With HSE06, we obtain for CsTl2ZnCl5 (space group I4/mcm, No. 140) a calculated band gap of 4.38 eV.
With HSE06, we obtain for SrCuMnTe3 (space group Cmcm) a calculated band gap of 0.00 eV.
With HSE06, we obtain for ZnAu2O4 (space group Fddd, No. 70) a calculated least direct gap of 2.62 eV and a calculated band gap with spin-orbit coupling of 2.57 eV.
Calculations on Ta8Fe (space group I4/mmm) with r2SCAN yield a net magnetic moment of 0.00 μB per atom.
Calculations on ErRu2GaC (space group Cmcm, No. 63) with PET-OMat-S (machine-learned potential) yield a formation energy of -0.39 eV per atom.
With r2SCAN+rVV10, we obtain for La2SnI8 (space group C2/m, No. 12) an electron mass within layers of 1.9 m_e, an electron density of states mass of 1.7 m_e, an effective density of conduction states at 300 K of 5.6e+19 per cm³, a distance to the next conduction band of 0.03 eV, a hole mass of 1.6 m_e and a hole mass within layers of 1.1 m_e.
With r2SCAN+rVV10, we obtain for C5H5AgN2O2 (space group P21/c) a formation energy of -0.26 eV per atom.
Calculations on Mg2MoRh5B2 (space group P4/mbm, No. 127) with r2SCAN yield a mean Bader charge (Mg) of 1.63 e, a mean Bader charge (Mo) of 0.70 e, a mean Bader charge (Rh) of -0.79 e and a mean Bader charge (B) of -0.02 e.
Calculations on mobile holes (h⁺) in berlinite-type boron phosphate with HSE06+SOC yield a highest power factor over relaxation time (300 K) of 20 ×10¹⁰ W/(m K² s) and a highest power factor over relaxation time (900 K) of 27 ×10¹⁰ W/(m K² s).
With r2SCAN, we obtain for ZnBeSe2 (space group P-4m2, No. 115) a volume of 19.9 Å³ per atom.
Calculations on Ir3Pt (space group P4/mmm, No. 123) with r2SCAN yield a mean interband ε2 from 800 to 2500 nm of 89.
Calculations on a (10-10)-oriented surface of K2Hf3Pd9As3P4 (space group P-6, No. 174) with r2SCAN+rVV10 yield a surface energy of 0.98 J/m².
With r2SCAN, we obtain for Rb2Tl4O7 (space group P-31m, No. 162) a field gradient Vzz (Rb) of -6.73 ×10²¹ V/m², a field gradient's asymmetry (Rb) of 0.00, a quadrupole coupling size (Rb) of 21.7 MHz and a highest NQR line (Rb) of 10.9 MHz.
With r2SCAN, we obtain for NaLi2CuF6 (space group R3, No. 146) a hole mass (in the ab plane) of 28 m_e.
Calculations on Zr2Fe3Al (space group P63/mmc, No. 194) with r2SCAN yield a net magnetic moment of 0.00 μB per atom.
Calculations on Nb2Te9 (space group P-1, No. 2) with r2SCAN+rVV10 yield an elastic constant (C45) of 0.5 GPa, an elastic constant (C46) of 1.6 GPa and an elastic constant (C56) of 5.4 GPa.
With r2SCAN+rVV10 with HSE06 band edges, we obtain for Ni substituting for Si (NiSi) in silicon diselenide (SiSe2) (space group I-42d, No. 122) a zero phonon line (hole capture at charge -2) of 1.95 eV, a relaxation energy (hole capture at charge -2) of 0.27 eV, a mean phonon energy (hole capture at charge -2) of 32 meV, a lower bound on the Huang Rhys factor (hole capture at charge -2) of 8.4, a classical barrier to nonradiative capture (hole capture at charge -2) of 2.64 eV and an emission peak if radiative (hole capture at charge -2) of 1.68 eV.
Calculations on Ca3Mg2Au2P4 (space group P-3m1, No. 164) with r2SCAN yield a volume of 21.2 Å³ per atom.
With PBEsol, we obtain for Sr2Ge3O8 (space group C2/m, No. 12) a calculated band gap of 2.78 eV.
With r2SCAN, we obtain for Cu2PtGa (space group F-43m, No. 216) a states at Fermi level with spin-orbit coupling of 0.32 per eV per atom.
Calculations on La2BCl (space group R-3m, No. 166) with MACE-MPA-0 (machine-learned potential) yield a volume of 25.8 Å³ per atom.
With r2SCAN+SOC, we obtain for W3MoSe2S6 (space group P3m1, No. 156) a valence spin splitting of 420 meV and a conduction spin splitting of 3 meV.
With PBEsol, we obtain for Sr6Ag3AlSn2 (space group C2) (-1% uniaxial strain along [001]) (remark: without LO-TO splitting) a highest zone-center phonon frequency of 224 cm⁻¹.
Calculations on Pd14SnTe (space group P4/mmm, No. 123) with r2SCAN yield a unscreened plasma energy of free electrons of 3.64 eV, a least unscreened plasma energy over polarisations of 3.50 eV, a plasmonic quality −ε1/ε2 at 633 nm of 0.47, a sunlight absorbed by an opaque piece of 32 %, a daylight through a 10 nm film of 24 % and a width of hyperbolic range of 0.00 eV.